| Formula | Functional | Result |
|---|---|---|
| P-62m TaN(11-20) on F-43m AlSb(100) | r²SCAN+rVV10 | shortest distance across 1.89 Å |
| P-6m2 WN(0001) on P63/mmc MoTe2(0001) | r²SCAN+rVV10 | shortest distance across 2.70 Å; interface dipole 1.06 eV |
| hexagonal MoN(11-20)/hexagonal MoS<sub>2</sub>(0001) interface | r²SCAN+rVV10 | shortest distance across 2.47 Å; interface dipole -0.705 eV |
| MgCu2-type HfMo<sub>2</sub>(100)/cubic SrO(100) interface | r²SCAN+rVV10 | shortest distance across 2.07 Å; interface dipole 3.17 eV |
| orthorhombic ZrGe<sub>2</sub>(001)/monoclinic As<sub>2</sub>Te<sub>3</sub>(001) interface | r²SCAN+rVV10 | shortest distance across 2.42 Å; interface dipole -0.23 eV |
| Fm-3m LaSe(100) on I4/mmm Ba2ZnN2(001) | r²SCAN+rVV10 | shortest distance across 2.33 Å |
| H-phase Ti<sub>2</sub>AlN(10-10)/monoclinic ZrSe<sub>3</sub>(001) interface | r²SCAN+rVV10 | shortest distance across 2.43 Å; interface dipole -0.85 eV |
| cubic Cu<sub>3</sub>NbSe<sub>4</sub>(100)/orthorhombic Cs<sub>2</sub>Se<sub>3</sub>(010) interface | r²SCAN+rVV10 | shortest distance across 2.29 Å |
| Cmcm TaB(010) on Ibam Ba2ZnAs2(010) | r²SCAN+rVV10 | shortest distance across 2.65 Å; interface dipole 2.58 eV |
| Td-TaIrTe<sub>4</sub>(001)/tetragonal CuInSe<sub>2</sub>(101) interface | r²SCAN+rVV10 | shortest distance across 2.58 Å; interface dipole -0.38 eV |
| orthorhombic CuTe(001)/chalcopyrite CaGeN<sub>2</sub>(100) interface, fit 2 | r²SCAN+rVV10 | shortest distance across 2.09 Å; interface dipole 0.331 eV |
| tetragonal ZrAl<sub>3</sub>(001)/hexagonal BeO(10-10) interface | r²SCAN+rVV10 | shortest distance across 2.45 Å; interface dipole 0.808 eV |
| Fe2P-type Pd<sub>2</sub>Si(0001)/lorándite TlAsS<sub>2</sub>(10-1) interface | r²SCAN+rVV10 | shortest distance across 2.14 Å; interface dipole 0.435 eV |
| rhombohedral IrF<sub>3</sub>(0001)/rhombohedral Ba<sub>3</sub>As<sub>2</sub>O<sub>8</sub>(0001) interface | r²SCAN+rVV10 | shortest distance across 1.97 Å; interface dipole 3.94 eV |
| tetragonal NbP(001)/tetragonal TaP(001) interface, fit 2 | r²SCAN+rVV10 | shortest distance across 2.73 Å |
| Fm-3m Au(100) on Fm-3m KBr(100) | r²SCAN+rVV10 | shortest distance across 3.19 Å; interface dipole 1.40 eV |
| face-centered cubic Pt(100)/triclinic Nb<sub>2</sub>Se<sub>9</sub>(001) interface | r²SCAN+rVV10 | shortest distance across 2.37 Å; interface dipole 0.94 eV |
| tetragonal Nb<sub>3</sub>Si<sub>2</sub>(100)/monoclinic MgWO<sub>4</sub>(010) interface | r²SCAN+rVV10 | shortest distance across 2.08 Å; interface dipole -0.210 eV |
| Pm-3m HfRu(110) on Pnma MoO3(100) | r²SCAN+rVV10 | shortest distance across 2.04 Å; interface dipole -2.03 eV |
| hexagonal La(0001)/tetragonal Bi<sub>2</sub>O<sub>2</sub>Se(101) interface | r²SCAN+rVV10 | shortest distance across 2.35 Å |
| P63/mmc Ti2AlC(0001) on I41/a SrZnF4(101) | r²SCAN+rVV10 | shortest distance across 2.12 Å; interface dipole 1.47 eV |
| orthorhombic Y<sub>3</sub>Ge<sub>4</sub>(001)/rhombohedral NaInSe<sub>2</sub>(01-12) interface | r²SCAN+rVV10 | shortest distance across 2.72 Å; interface dipole -2.05 eV |
| Fm-3m Pt(110) on Pnma BaCl2(001) | r²SCAN+rVV10 | shortest distance across 2.39 Å; interface dipole 1.63 eV |
| hexagonal AuSn(10-10)/hexagonal MoS<sub>2</sub>(0001) interface | r²SCAN+rVV10 | shortest distance across 2.82 Å; interface dipole -0.368 eV |